Calculated properties

## TiNi9Zn2 intermetallic (space group P4/mmm)
DFT (r2SCAN) results
saturation magnetization: 0.25 T
spin polarisation P(EF): -61 %

## Ba2Pd2Ga intermetallic (space group R-3m)
r2SCAN+rVV10 results
saturation magnetization: 0.055 T
spin polarisation P(EF): 14 %

## rubidium bismuth plutonium oxide Rb4BiPu3O12 (space group I4/mmm)
DFT (r2SCAN) results
saturation magnetization: 0.18 T

## VMnRuGa intermetallic (space group P4mm)
DFT (r2SCAN) results
saturation magnetization: 0.44 T
spin polarisation P(EF): -46 %

## calcium silver fluoride Ca4Ag3F12 (space group Im-3)
DFT (r2SCAN) results
saturation magnetization: 0.038 T
spin polarisation P(EF): -100 %

## MnPdIrO6 (space group P-31c)
r2SCAN+U results
saturation magnetization: 0.24 T
spin polarisation P(EF): 100 %

## MnVF5 (space group C2/c)
r2SCAN+U results
saturation magnetization: 0.88 T

## calcium molybdenum fluoride CaMoF5 (space group C2/c)
r2SCAN+U results
saturation magnetization: 0.31 T